## PrRh3B2 [P6/mmm]
r2SCAN results
SC gap with 4f magnetism ignored: 1.0 meV
relative spread of the superconducting gap, neglecting 4f magnetic moments: 73 %
London penetration depth λ<sub>L</sub> without 4f magnetic moments: 54 nm
superconducting ξ with 4f magnetism excluded: 54 nm
phonon-enhanced Sommerfeld coefficient: 14 mJ/(K² mol of formula units)
spin-summed density of states at the Fermi energy: 0.54 per eV per atom

## Ho4Rh7Ge6 [Im-3m]
r2SCAN results
SC gap with 4f magnetism ignored: 0.018 meV
London penetration depth λ<sub>L</sub> without 4f magnetic moments: 80 nm
superconducting ξ with 4f magnetism excluded: 2700 nm
phonon-enhanced Sommerfeld coefficient: 30 mJ/(K² mol of formula units)
spin-summed density of states at the Fermi energy: 0.54 per eV per atom
unscreened plasma frequency: 2.9 eV